* InSn<sub>3</sub> (Immm): r2SCAN ρλ along the worst axis 10.3 ×10⁻¹⁶ Ω m²
* YZrSi (P4/nmm): r2SCAN ρλ along the worst axis 47.7 ×10⁻¹⁶ Ω m², spin polarization of the current 7 %
* HfTa<sub>2</sub>Fe<sub>3</sub> (P4/mmm): r2SCAN ρλ along the worst axis 21.9 ×10⁻¹⁶ Ω m², spin polarization of the current 16 %
* ScPdGe (Pnma): r2SCAN ρλ along the worst axis 27.9 ×10⁻¹⁶ Ω m²
* NiPdO (P4/mmm): r2SCAN ρλ along the worst axis 21.6 ×10⁻¹⁶ Ω m²
* Fe2Sc3B2N3 (I4/mmm): r2SCAN ρλ along the worst axis 41.3 ×10⁻¹⁶ Ω m², spin polarization of the current 28 %
* Ca<sub>2</sub>Rh<sub>3</sub>Au (R-3m): r2SCAN ρλ along the worst axis 48.0 ×10⁻¹⁶ Ω m²
* TaVCo (Amm2): r2SCAN ρλ along the worst axis 33.3 ×10⁻¹⁶ Ω m²
* LaCoRhSn<sub>2</sub> (P4/nmm): r2SCAN ρλ along the worst axis 71.7 ×10⁻¹⁶ Ω m²
* Hf<sub>2</sub>WMn<sub>3</sub> (R-3m): r2SCAN ρλ along the worst axis 20.7 ×10⁻¹⁶ Ω m², spin polarization of the current 49 %
* Y5Pd2Bi (I4/mcm): r2SCAN ρλ along the worst axis 35.8 ×10⁻¹⁶ Ω m²
* IrCuGaAl (Cmme): r2SCAN ρλ along the worst axis 105 ×10⁻¹⁶ Ω m²
* Cu<sub>2</sub>ZnIn (P4/mmm): r2SCAN ρλ along the worst axis 15.5 ×10⁻¹⁶ Ω m²
* Ca<sub>2</sub>TaPt<sub>4</sub>Ga<sub>3</sub> (P-4m2): r2SCAN ρλ along the worst axis 107 ×10⁻¹⁶ Ω m²
* Sr2Mg4InSn3 (P-4m2): r2SCAN ρλ along the worst axis 418 ×10⁻¹⁶ Ω m²
* HfTiPd<sub>4</sub>Al<sub>2</sub> (P-6m2): r2SCAN ρλ along the worst axis 19.0 ×10⁻¹⁶ Ω m²
* ZrAuInGa (Pmmm): r2SCAN ρλ along the worst axis 25.4 ×10⁻¹⁶ Ω m²
* Ti4TaZn3 (P4/mmm): r2SCAN ρλ along the worst axis 39.6 ×10⁻¹⁶ Ω m²
* Sr<sub>2</sub>Eu<sub>2</sub>P<sub>2</sub>O (I4/mmm): r2SCAN+rVV10 ρλ along the worst axis 446 ×10⁻¹⁶ Ω m², spin polarization of the current 21 %
* Y8GaSn2 (C2/m): r2SCAN ρλ along the worst axis 45.2 ×10⁻¹⁶ Ω m², spin polarization of the current 4 %
* Sc<sub>2</sub>CuAl<sub>9</sub> (P4/mmm): r2SCAN ρλ along the worst axis 23.8 ×10⁻¹⁶ Ω m²
* CoNiRh (P2<sub>1</sub>/m): r2SCAN ρλ along the worst axis 11.7 ×10⁻¹⁶ Ω m², spin polarization of the current 26 %
* Sr<sub>2</sub>Ir<sub>3</sub>Sn<sub>5</sub> (Ibam): r2SCAN ρλ along the worst axis 40.2 ×10⁻¹⁶ Ω m²
* Ca2Zn2Al3 (C2/m): r2SCAN ρλ along the worst axis 20.2 ×10⁻¹⁶ Ω m²
* Hf2RuAu3 (P4mm): r2SCAN ρλ along the worst axis 33.9 ×10⁻¹⁶ Ω m²
* Mg<sub>3</sub>Rh<sub>2</sub>Cu (Cmmm): r2SCAN ρλ along the worst axis 25.6 ×10⁻¹⁶ Ω m²
* Ti<sub>5</sub>Au<sub>2</sub>Si<sub>2</sub> (Cmce): r2SCAN ρλ along the worst axis 49.2 ×10⁻¹⁶ Ω m²
* Y<sub>4</sub>NiIr<sub>3</sub> (Pmmm): r2SCAN ρλ along the worst axis 20.4 ×10⁻¹⁶ Ω m²
* V<sub>4</sub>AgGaC<sub>2</sub> (P-6m2): r2SCAN ρλ along the worst axis 36.1 ×10⁻¹⁶ Ω m²
* TaNiPtCu (I-4m2): r2SCAN ρλ along the worst axis 46.4 ×10⁻¹⁶ Ω m²
* NaHf<sub>2</sub>Te<sub>4</sub> (P2/m): r2SCAN+rVV10 ρλ along the worst axis 431 ×10⁻¹⁶ Ω m²
* Ni<sub>12</sub>As<sub>5</sub> (I4/m): r2SCAN ρλ along the worst axis 20.5 ×10⁻¹⁶ Ω m²